Calculated properties

At the DFT-PBE level, tetragonal SrC$_2$ (I4/mmm) shows a conventional cell volume of 115.7 Å³ and a number of formula units Z of 2.

According to r2SCAN+rVV10, GaCu$_2$Se$_3$ (Cc) has a unit-cell volume of 503.5 Å³, a number of formula units Z of 4 and a volume per atom of 20.98 Å³.